First-principles data

[r²SCAN+rVV10] Rb₃MnCl₅ [I4/mcm]: E_form = -2.1 eV/atom
[r²SCAN on a learned potential's paths] γ-Y2Si2O7 [P21/c], Y migration by the vacancy mechanism, charge: 3, path: the easiest that leads in all three directions: migration barrier Em for 3D percolation = 2.34 eV
[r²SCAN+rVV10] Cmcm VB(001) on Fdd2 TiP2S6(100): closest atomic contact across the interface = 1.88 angstrom, dipole potential step across the interface = -1.27 eV
[GGA-PBEsol] SrAg₄In [F4̄3m] (remark: without LO-TO splitting): highest-frequency Γ mode without LO–TO splitting = 215 1/cm
[HSE] Ba3Fe2ZrO8 [P-3m1]: calculated energy band gap = 4.1 eV
[r²SCAN with HSE06 band edges] Hf₃GeO₈ [I4̄2m], N-for-O substitution (N_{O}), Wyckoff site 8i, x = 0.21, y = 0.21, z = 0.41: ZPL of the conduction-band-to-defect transition (initial charge state 0) = 4.62 eV, lattice reorganization energy λ (e⁻ capture, initial q = 0) = 1.40 eV, mean phonon energy ħω for electron capture at q = 0 = 48 meV, lower bound on the Huang–Rhys factor S for electron capture in charge state 0 = 29.1, free-to-bound emission peak (radiative electron capture, initial q = 0) = 3.21 eV
[AM05] Hf₂SnSb₃ [P4̄m2], (100) biaxial strain, ε = +2.25%: calculated energy band gap = 0.0 eV
[HSE12s] Pt₃Ag₂Cu [P3̄m1], -2% uniaxial strain parallel to [112̄0]: calculated energy band gap = 0.0 eV
[r²SCAN] Gd₃CdAlS₇ [P6₃]: magnetization M = 0.0 μB per atom
[MACE-MPA-0+D3(BJ) (machine-learned potential)] Be2Hg4TeSe5 [Cm]: K0 = 57 GPa
[r²SCAN] SrCoRuP2 [I-4m2]: cell volume per atom = 17 Å³ per atom
[rev-vdW-DF2] IrBe₂ [I4/mmm]: mass density = 11.54 g/cm^3, decomposition energy (negative if stable) = 50 meV per atom, total DOS at the Fermi energy = 0.20 per eV per atom
[rVV10] ordered NbOI₀.₅Br₁.₅ [P1], uniaxially strained by +3% along [010], zero transverse strain (remark: without LO-TO splitting): highest-frequency Γ mode without LO–TO splitting = 416 1/cm
[GGA-PBEsol] MgZn4SSe4 [I-4m2]: static dielectric constant ε0 = 9
[HSE] Ca4Ta2O9 [P21/c], interstitial O: transition level ε(2+/0) measured from the VBM = 0.99 eV, transition level ε(2+/0) measured down from the CBM = 4.59 eV, transition level ε(0/2−) measured from the VBM = 3.02 eV, transition level ε(0/2−) measured down from the CBM = 2.56 eV
[r²SCAN+rVV10] SbOF [Pnma]: band gap pressure coefficient = -16.7 meV/GPa, calculated volumetric deformation potential of the energy gap = 0.48 eV, calculated V(∂Eg^dir/∂V) = 0.48 eV, incompressibility K = 28.9 GPa
[r²SCAN] Th₂O(PO₄)₂ [Cmce]: static dielectric constant ε0 = 9
[r²SCAN+U+rVV10] TlSrFe2Cl8 [C2/m]: Fe spin moment magnitude (with SOC) = 3.71 μ_B, total spin magnetization with SOC = 9.00 μB per formula unit
[r²SCAN] TiW₃N₄(310) surface [Pm3̄m], top layer half a plane of W₂N₂, then TiWN₂: work function = 4.8 eV
[PET-OMat-S (machine-learned potential)] InNiBi [F4̄3m], Pt-for-Ni substitution (Pt_{Ni}), substituted fraction x = 1/8: ΔE_sub = -0.8 eV
[r²SCAN] ZrTa2Pd9 [I4/mmm]: DOS at the Fermi level = 0.31 per eV per atom
[r²SCAN+rVV10] La4SeS3 [Pm-3m]: average La Bader charge = 1.57 e, average Se Bader charge = -1.54 e, average S Bader charge = -1.57 e
[r²SCAN] EuAmO₄ [R3̄m]: Eu spin moment magnitude (with SOC) = 5.95 μ_B, Am spin moment magnitude (with SOC) = 3.97 μ_B, O spin moment magnitude (with SOC) = 0.20 μ_B, total spin magnetization with SOC = 9.83 μB per formula unit
[r²SCAN] Ba₃AlN₃ [P6₃/m]: K/μ = 1.96, longitudinal wave speed cL = 3.38 km/s, shear sound velocity = 1.86 km/s, Debye sound velocity vD = 2.07 km/s, θD = 216 K, minimum lattice thermal conductivity κ_min = 0.49 W/(m K)
[r²SCAN+rVV10] Sr₂Ag₂US₆ [C2/m]: E_above_hull = 58 meV per atom, cohesive energy = 4.54 eV/atom, mass density = 4.79 g/cm^3, formation energy per atom including spin-orbit coupling = -1.405 eV/atom
[r²SCAN] CaGe₃ [R3̄m]: mean Bader atomic volume of calcium = 13.7 Å³, mean Bader atomic volume of germanium = 23.3 Å³
[HSE06 + SOC] Ga₃VO₇ [R3m], positive charge carriers (holes): highest power factor normalised by the relaxation time at 300 K = 16 ×10¹⁰ W/(m K² s), highest power factor normalised by the relaxation time at 600 K = 29 ×10¹⁰ W/(m K² s), highest power factor normalised by the relaxation time at 900 K = 33 ×10¹⁰ W/(m K² s)
[HSE] CsK₂VBr₈ [P2/m]: calculated energy band gap = 0.0 eV
[r²SCAN + SOC] Zr₂Al₄C₅ [R3̄m] (remark: The undoped crystal's own electrons and holes change the coefficient by 10 μV/K or more up to 10²¹ per cm³ at 300 K, up to 10²¹ at 600 K and up to 10²¹ at 900 K, and the second set's often at heavier doping and lower temperature too. Those values, of which some even have their sign reversed, hang on the overlap, and on giving electrons and holes the same relaxation time. r2SCAN can close a real gap. HSE06 gives these bands no gap): S (undoped, τ ∝ 1/DOS, 300 K) = -18 uV/K, S (undoped, τ ∝ 1/DOS, 600 K) = -44 uV/K, S (undoped, τ ∝ 1/DOS, 900 K) = -59 uV/K
[r²SCAN+U] Ni₂P₅O₁₆ [P2/c]: magnetization M = 0.0 μB per atom
[r²SCAN] 4H-SiC, Ti–H defect pair (Ti_{Si}–Hᵢ): transition level ε(+/−) measured from the VBM = 1.43 eV
[HSE] AgAl2S3I [Cm]: calculated energy band gap = 2.9 eV